[AM05] rhombohedral Be2Zn3S3Se2 in R3m, #160: volume of the unit cell (hexagonal axes, 30 atoms) = 551.7 Å³
[r2SCAN] Hf2ZrC3 in P-3m1: volume of the unit cell = 76.10 Å³, number of atoms in the cell = 6, volume per atom = 12.68 Å³
[PBEsol] CoTi3 in P4/mmm: volume of the conventional unit cell = 57.63 Å³, number of atoms in the cell = 4
[optB88-vdW] cubic Mg3HgS4 in P-43m, #215: conventional cell volume = 189.3 Å³, number of formula units Z = 1
[TPSS] Cr in Im-3m: unit cell volume = 22.36 Å³, number of atoms in the cell = 2
[PBEsol+D3] rhombohedral KLuS2 in R-3m, #166: volume of the unit cell (hexagonal axes) = 281.9 Å³, number of formula units Z = 3
[PBE] rhombohedral Cu3TiS3I in R3m, #160: unit cell volume (hexagonal axes, Z = 3) = 546.2 Å³
[r2SCAN] CaAg(SeO4)2 in C2/m: volume of the unit cell = 355.0 Å³, number of formula units Z = 2
[EAM (force field)] L12 Pt3Ag in Pm-3m: cell volume = 60.25 Å³, number of atoms in the cell = 4, volume per atom = 15.06 Å³
[r2SCAN] Cu4Sn2Te5S in P1: volume of the conventional unit cell = 325.0 Å³, number of formula units Z = 1, volume per atom = 27.08 Å³
[r2SCAN] La3PdIn11 in P4/mmm: unit cell volume = 389.1 Å³, number of atoms in the cell = 15
[HSE06] HfZr3O in Pm-3m: volume of the conventional unit cell (5 atoms) = 92.62 Å³
[PBEsol+D3] cubic Li4Mg4BiAs3 in P-43m, #215: volume of the unit cell (12 atoms) = 244.4 Å³, volume per atom = 20.37 Å³
[PBEsol] cubic NiHgF3 in Pm-3m, #221: unit cell volume = 64.04 Å³, number of atoms in the cell = 5
[PBE] tetragonal EuIr2Si2 in I4/mmm, #139: unit cell volume = 172.5 Å³, number of atoms in the cell = 10, volume per atom = 17.25 Å³
[r2SCAN] tetragonal Li2Mg2IrAuIn2 in P-4m2, #115: volume of the unit cell (8 atoms) = 137.1 Å³
[r2SCAN+rVV10] stannite Cu2HgSiTe4 in I-42m: unit cell volume (16 atoms) = 440.6 Å³
[PET-OMat-S+D3(BJ) (machine-learned potential)] triclinic ordered W0.5Mo0.5Se1.75S0.25 in P1, #1: conventional cell volume (12 atoms) = 234.5 Å³
[PET-OMat-S (machine-learned potential)] BaPtZn2Si in I4mm: cell volume V (10 atoms) = 212.3 Å³
[r2SCAN] SrCuGaN in P4/nmm: unit cell volume (8 atoms) = 137.2 Å³, volume per atom = 17.16 Å³
[r2SCAN] tetragonal TbSH in P4/nmm, #129: unit cell volume (6 atoms) = 93.00 Å³
[PBE] fluorite-type LuH2 in Fm-3m: unit cell volume (12 atoms) = 126.5 Å³
[PBEsol] Pt: conventional cell volume (4 atoms) = 60.20 Å³
[SevenNet-l3i5 (machine-learned potential)] tetragonal Ba2CaPbO in P4/mmm, #123: volume of the conventional unit cell (Z = 1) = 159.1 Å³
[r2SCAN] hexagonal Zr5Si3C in P6_3/mcm, #193: volume of the conventional unit cell (18 atoms) = 311.4 Å³
[PBE] tetragonal Hf2Fe2SbTe in P-4m2, #115: cell volume V (6 atoms) = 112.9 Å³
[r2SCAN] trigonal NaSr2(SO4)(SeO4)(OH) in P3_121, #152: volume of the conventional unit cell (45 atoms) = 606.1 Å³, volume per atom = 13.47 Å³
[r2SCAN] tetragonal SrHfRh2 in P4/mmm, #123: unit cell volume = 79.80 Å³, number of atoms in the cell = 4, volume per atom = 19.95 Å³
[PBE] InGa2AlP4 in Cm: cell volume V = 354.3 Å³, number of formula units Z = 2
[r2SCAN+rVV10] trigonal Rb2Ga2As2O7 in P-3m1, #164: unit cell volume = 232.2 Å³, number of formula units Z = 1
[r2SCAN] orthorhombic Ti4GaC2 in Pmma, #51: volume of the conventional unit cell (14 atoms) = 208.6 Å³
[r2SCAN+rVV10] La3Mg2As2S2 in R-3m: unit cell volume (hexagonal axes) = 659.6 Å³, number of formula units Z = 3